Calculated properties

Pd4Cu3 in C2/m by r²SCAN, from the Fermi surface => mean plasma frequency 5.25 eV
fluorite-type CoSi2 by r²SCAN, from the Fermi surface => mean plasma frequency 6.54 eV [measured: plasma energy 5.8 eV (optical)]
Sr4Se3 in No. 166 by r²SCAN+rVV10, from the Fermi surface => mean plasma frequency 1.09 eV
Fe5Co3 in No. 229 by r²SCAN, from the Fermi surface => mean plasma frequency 6.13 eV
Hg2SbOF6 in Fd-3m by r²SCAN+rVV10, from the Fermi surface => mean plasma frequency 0.85 eV
ordered CuSe0.5S0.5 in No. 115 by r²SCAN+rVV10, from the Fermi surface => mean plasma frequency 5.23 eV
HfTaC2 in R-3m by r²SCAN, from the Fermi surface => mean plasma frequency 6.43 eV